DFT results

Compound	Symmetry	Functional	Eem(Mn²⁺) from r²SCAN+U [eV]
AlMgCsF6	Imma, No. 74	r²SCAN+U, scaled to measurement	1.99
Be2MgS3	Cc, No. 9	r²SCAN+U, scaled to measurement	2.12